Computed values

r²SCAN+D3(BJ) gives C4H5N3O2 (P1, #1) (pressure: 2 GPa) a maximum distance from N to its first-shell neighbors of 1.452 Å and a volumetric strain of -9.462 %.